DFT results

K2Se3 (Aea2) by DD-r²SCANH with spin-orbit coupling → excess of the least direct gap over the band gap by DD-r2SCANH 0.00 eV
NaGaTe2 (I4/mcm) by DD-r²SCANH with spin-orbit coupling → excess of the least direct gap over the band gap by DD-r2SCANH 0.27 eV
GeSi2O6 (P32) by DD-r²SCANH with spin-orbit coupling → excess of the least direct gap over the band gap by DD-r2SCANH 0.00 eV
CaAl2SiN4 (P3121) by DD-r²SCANH → excess of the least direct gap over the band gap by DD-r2SCANH 0.03 eV